Calculated properties

Within r2SCAN meta-GGA, Ta2NbMo2 (C2/m) is found to have an intraband plasma frequency of 5.67 eV, a root-mean-square Fermi velocity of 5.32 ×10⁵ m/s, a product of electrical resistivity ρ and carrier mean free path λ of 8.88 ×10⁻¹⁶ Ω m², a smallest intraband plasma frequency of 5.52 eV, an ωp,max of 5.93 eV and a figure of merit ρλ along the optimal transport axis of 8.34 ×10⁻¹⁶ Ω m².
Within r2SCAN with HSE06 band edges, Be vacancy in Zn3BeSe4 (I-42m) is found to have a zero-phonon line (ZPL) for electron capture at q = -1 of 1.97 eV, a relaxation energy E_rel (electron capture, initial charge -1) of 0.34 eV, a mean phonon energy Eph for capture of an electron by the -1 charge state of 20 meV, a Huang–Rhys factor S (lower bound, electron capture, q = -1) of 17.1, a classical activation energy for non-radiative electron capture by a centre of charge -1 of 1.96 eV and a free-to-bound emission peak (radiative electron capture, initial q = -1) of 1.63 eV.
Within GGA-PBEsol, InGaN2 (R3m) is found to have a cell volume per atom of 13 Å^3/atom.
Within HSE06 + SOC, holes in Ag2SnSeS2 (Cmc21) is found to have a Seebeck coefficient at 600 K and a carrier concentration of 1e+18 cm⁻³ of 685 μV/K, a Seebeck coefficient at 600 K and a carrier concentration of 1e+19 cm⁻³ of 487 μV/K, a Seebeck coefficient at 600 K and a carrier concentration of 1e+20 cm⁻³ of 293 μV/K and a Seebeck coefficient at 600 K and a carrier concentration of 1e+21 cm⁻³ of 124 μV/K.
Within r2SCAN meta-GGA, the (001) facet of La2Si3O9 (C2/m) (terminated by half a layer of O over 2 O and Si, from the bulk band edges) is found to have a conduction band minimum below the vacuum level of 1.8 eV.
Within r2SCAN+U shifted to the HSE06 gap, BaNdFe2O5 (Pmma) (remark: 4f levels left out) is found to have a theoretical optical absorption onset relative to Eg of 0.57 eV, a photon energy hν at the 10 per micron onset of direct absorption of 3.38 eV, a coefficient of direct absorption for 589 nm light of 0.19 per μm and a theoretical maximum power conversion efficiency of a 0.5 μm thick solar cell from direct absorption of 8.9 %.
Within r2SCAN meta-GGA, Zr7Pd3 (P63mc) is found to have an average Bader volume per Zr atom of 18.8 Å³ and an average Bader volume per Pd atom of 27.2 Å³.
Within GW (G₀W₀@r2SCAN), Hf3SiO8 (I-42m) is found to have a theoretical direct gap Eg^dir of 7.16 eV, a Z(VBM) of 0.79, a quasiparticle renormalization factor Z at the CBM of 0.83, a theoretical electronic band gap Eg with SOC included of 6.91 eV and a theoretical minimum direct band gap with spin-orbit coupling of 7.15 eV.
Pd3Ag2Cu2 (C2/m) was studied in PBEsol+DMFT, where its highest long-lived on-site d-electron moment in the paramagnetic (PM) phase equals 0.013 Bohr magnetons, its largest equal-time local magnetic moment of any d shell equals 0.577 Bohr magnetons and its ratio of the quasiparticle effective mass to the band mass equals 1.016.
BiMgF6 (Fm-3m) was studied in r2SCAN meta-GGA, where its theoretical energy gap equals 0.1 eV.
Within r2SCAN+rVV10 with HSE06 band edges, a film of InGaN2(010) [wurtzite (10-10)] on TiO2(100) (P42/mnm) is found to have a valence band lineup (InGaN2 measured from TiO2) of 1.39 eV and a conduction band lineup (InGaN2 measured from TiO2) of -0.39 eV.
MnIn2GeO6 (R3) was studied in r2SCAN+U, where its effective mass of electrons equals 0.25 m0.
The (10-11) facet of LaI (P63/mmc) (terminated by half a layer of La over I) was studied in r2SCAN+rVV10, where its mean in-plane tensile surface stress equals 0.5 N/m.
Within r2SCAN+rVV10, Imma BaPbO3(001) on Pm-3m BaZrO3(110) is found to have a work of separation of 2.88 J/m2, a closest atomic contact across the interface of 2.09 angstrom and an interface dipole of 0.347 eV.
Within HSE06 hybrid DFT, Ge_{Zn} in kesterite-type Ag2ZnGeS4 (remark: further charges may be stable) is found to have a transition level ε(+2/0) measured from the VBM of 1.12 eV and a transition level ε(+2/0) measured down from the CBM of 1.04 eV.
Rh4CuZnGa2 (P4/mmm) was studied in r2SCAN meta-GGA (remark: metallic, and in good metals electrons carry most of the heat), where its bulk-to-shear modulus ratio equals 2.34, its longitudinal elastic wave velocity (vl) equals 5.58 km/s, its speed of sound (transverse waves) equals 2.91 km/s, its mean sound speed equals 3.26 km/s, its TD equals 410 K and its minimal lattice thermal conductivity (k_min) equals 1.1 W m⁻¹ K⁻¹.
Within r2SCAN meta-GGA, NaGeNbO5 (P21/c) (at 300 K) is found to have a cubic force at classical thermal amplitudes (% of harmonic) of 15, a Γ_4ph as a percentage of Γ_total for heat-carrying phonons of 11 and a percentage of lattice thermal conductivity from wave-like tunnelling of 27.
Y2ScPt2In3 (Amm2) was studied in r2SCAN meta-GGA, where its unscreened plasma energy of the conduction electrons equals 3.92 eV, its minimum unscreened plasma energy over polarizations equals 2.84 eV, its energy of the lowest plasmon mode equals 12.52 eV, its localized surface plasmon resonance quality factor −ε1/ε2 at 633 nm equals 0.30, its solar absorptance αs (opaque) equals 38 % and its visible light transmission (VLT) through a 10 nm film equals 26 %.
Within HSE06 + SOC, n-type carriers in Pt5InP (P4/mmm) is found to have a Seebeck coefficient at 300 K and a carrier concentration of 1e+18 cm⁻³ of -1 μV/K, a Seebeck coefficient at 300 K and a carrier concentration of 1e+19 cm⁻³ of -1 μV/K, a Seebeck coefficient at 300 K and a carrier concentration of 1e+20 cm⁻³ of -1 μV/K and a Seebeck coefficient at 300 K and a carrier concentration of 1e+21 cm⁻³ of -3 μV/K.
K2NaSmCl6 (P21/c) was studied in r2SCAN+rVV10 (remark: 4f levels left out), where its distance to the convex hull equals 33 meV atom⁻¹ and its density ρ equals 2.75 g cm⁻³.
LiTlPaS3 (Cmcm) was studied in r2SCAN meta-GGA, where its net magnetization equals 0.0 μ_B/atom.
Within BEEF-vdW, Mn5Pt3 (P4/mmm) (remark: doubtful: it includes the strain energy of another functional's geometry) is found to have a formation energy per atom of -0.1 eV per atom.
Within r2SCAN with HSE06 band edges, C_{P} in YP5 (P21/m) (site 4f at 0.38 0.59 0.05) is found to have a ZPL energy for hole capture by the -1 charge state of 0.39 eV, a lattice relaxation energy for hole capture by the -1 charge state of 0.24 eV, a mean phonon energy ħω for hole capture at q = -1 of 27 meV, a lower limit on the Huang–Rhys factor for hole capture by a center of charge -1 of 9.1 and a classical NMP hole-capture barrier (initial charge state -1) of 0.02 eV.
TiIrPdAl (F-43m) was studied in r2SCAN meta-GGA, where its Pd–Al nearest-neighbor distance equals 2.67 angstrom and its Ti–Ir nearest-neighbor distance equals 2.67 angstrom.
Within r2SCAN meta-GGA, TiCu5Zn6 (Immm) is found to have a ρλ figure of merit along the worst transport axis of 33.6 ×10⁻¹⁶ Ω m².
Within r2SCAN+rVV10, Pnma PtSi(100) on Imma SiB3(110) (remark: this method failed a lab check: work of separation) is found to have a work of separation of 2.61 J/m2.
Within r2SCAN meta-GGA, SrNi6Si4 (P-6m2) is found to have a cell volume per atom of 13 Å^3/atom.
K2LiAsO4 (C2/m) was studied in r2SCAN meta-GGA, where its average Bader volume per K atom equals 19.2 Å³, its average Bader volume per Li atom equals 3.1 Å³, its average Bader volume per As atom equals 7.8 Å³ and its average Bader volume per O atom equals 17.6 Å³.
Within optB88-vdW, Bi substituting for Zr in ZrTi2N3 (P-3m1) (1 in 8) (remark: doubtful: it includes the strain energy of another functional's geometry) is found to have a substitutional energy of 8.4 eV.
Within r2SCAN meta-GGA, Ni2CuSn (Fm-3m) is found to have a wavenumber of the most intense Raman band of 161 1/cm.
Within r2SCAN meta-GGA, Y2ScZnO (P4/mmm) is found to have an incompressibility of 91 GPa.
Within r2SCAN meta-GGA, the (110) facet of Mn5Ga2B2 (Cmce) (terminated by Mn over B) is found to have an electron work function of 4.4 eV.